Calculations on a GaSb/GaAsSb (Sb content 87.5%) heterostructure, (001) orientation, at the in-plane lattice constant of GaAs<sub>0.375</sub>Sb<sub>0.625</sub> with HSE06 + SOC yield a barrier height for electrons going from GaSb to GaAs<sub>0.125</sub>Sb<sub>0.875</sub> of -0.154 eV, a barrier height for holes going from GaSb to GaAs<sub>0.125</sub>Sb<sub>0.875</sub> of 0.0829 eV, a calculated bandgap of GaSb of 0.696 eV and a calculated bandgap of GaAs<sub>0.125</sub>Sb<sub>0.875</sub> of 0.624 eV.
Calculations on an InGaN (In content 31.25%)/InGaN (In content 18.75%) heterostructure, (0001) orientation, at the in-plane lattice constant of In<sub>0.3125</sub>Ga<sub>0.6875</sub>N with HSE06 + SOC yield a barrier height for electrons going from In<sub>0.3125</sub>Ga<sub>0.6875</sub>N to In<sub>0.1875</sub>Ga<sub>0.8125</sub>N of 0.239 eV, a calculated bandgap of In<sub>0.3125</sub>Ga<sub>0.6875</sub>N of 1.979 eV and a calculated bandgap of In<sub>0.1875</sub>Ga<sub>0.8125</sub>N of 2.329 eV.
Calculations on a β-(Al0.625Ga0.375)2O3/β-(Al0.125Ga0.875)2O3 heterostructure, (001) orientation, at the in-plane lattice constant of β-(Al0.625Ga0.375)2O3 with a dielectric-dependent hybrid + SOC yield a barrier height for electrons going from β-(Al0.625Ga0.375)2O3 to β-(Al0.125Ga0.875)2O3 of -1.034 eV, a calculated bandgap of β-(Al0.625Ga0.375)2O3 of 6.701 eV and a calculated bandgap of β-(Al0.125Ga0.875)2O3 of 5.494 eV.
Calculations on a ZnCdSe (Zn content 50%)/CdMgS (Cd content 18.75%) heterostructure, (001) orientation, at the in-plane lattice constant of Zn<sub>0.625</sub>Cd<sub>0.375</sub>Se with HSE06 + SOC yield a barrier height for electrons going from Zn<sub>0.5</sub>Cd<sub>0.5</sub>Se to Cd<sub>0.1875</sub>Mg<sub>0.8125</sub>S of 0.784 eV, a barrier height for holes going from Zn<sub>0.5</sub>Cd<sub>0.5</sub>Se to Cd<sub>0.1875</sub>Mg<sub>0.8125</sub>S of 1.24 eV, a calculated bandgap of Zn<sub>0.5</sub>Cd<sub>0.5</sub>Se of 1.74 eV and a calculated bandgap of Cd<sub>0.1875</sub>Mg<sub>0.8125</sub>S of 3.76 eV.